First-principles data

Crystal; Space group; Functional; Result
NiLaN; P42/mmc; DFT (PBE); "unit cell volume 99.78 Å³; number of formula units Z 2; volume per atom 16.63 Å³"
WV4Zr; F-43m; r2SCAN meta-GGA; "unit cell volume 364.1 Å³; number of formula units Z 4"
K5Ti2F12; P1; r2SCAN+U; unit cell volume (19 atoms) 338.6 Å³
niobium monosulfide; Cm; r2SCAN meta-GGA; unit cell volume (8 atoms) 133.8 Å³
In3BiTe2; C2/m; PET-OMAD-S (machine-learned potential); unit cell volume (12 atoms) 350.6 Å³
Ta2ZrSi2; P4/mbm; PET-OMAD-S (machine-learned potential); "unit cell volume 162.7 Å³; number of formula units Z 2"
Al3BAs4; Amm2; HSE12s; unit cell volume (16 atoms) 324.6 Å³
MgLiB4; P6/mmm; r2SCAN meta-GGA; unit cell volume (6 atoms) 55.62 Å³
L12 Mn3Ge; Pm-3m; r2SCAN meta-GGA; unit cell volume (Z = 1) 55.44 Å³
Zr4Hf2CO5; P3m1; DFT (PBEsol); "unit cell volume 141.5 Å³; number of atoms in the cell 12; volume per atom 11.79 Å³"
platinum silicide; P4/nmm; PET-OMat-S (machine-learned potential); unit cell volume (Z = 2) 59.71 Å³
AlPtCaNa; R3m; r2SCAN meta-GGA; "unit cell volume (hexagonal axes, 12 atoms) 334.1 Å³; volume per atom 27.84 Å³"
Cs2HgCl4; P21; DFT (PBEsol); unit cell volume (14 atoms) 500.5 Å³
W2CuLuO8; P2/c; r2SCAN+rVV10; "unit cell volume 282.0 Å³; number of formula units Z 2; volume per atom 11.75 Å³"
Ba2LiNaH6; I4/mmm; DFT (PBE); "unit cell volume 282.7 Å³; number of formula units Z 2; volume per atom 14.13 Å³"
NbNi4Al; F-43m; r2SCAN meta-GGA; unit cell volume (Z = 4) 292.3 Å³
ScKSiO4; P31c; r2SCAN meta-GGA; unit cell volume (Z = 2) 233.4 Å³
aluminum; I4/mmm; DFT-LDA; "unit cell volume 31.46 Å³; number of atoms in the cell 2"
Pt2Ru; P-3m1; DFT (PBEsol); unit cell volume (3 atoms) 43.39 Å³
Hf2PS2; R-3m; r2SCAN+rVV10; "unit cell volume (hexagonal axes) 306.1 Å³; number of atoms in the cell 15"
In2TeS; Fmmm; DFT (PBEsol); unit cell volume (32 atoms) 897.8 Å³
Cs4S2H2Se; I4/mmm; r2SCAN+rVV10; "unit cell volume (18 atoms) 600.8 Å³; volume per atom 33.38 Å³"
Al2GeO5; C2/c; r2SCAN meta-GGA; unit cell volume (32 atoms) 288.3 Å³
GaMnP2O8; C2; r2SCAN+rVV10; "unit cell volume 311.1 Å³; number of formula units Z 2"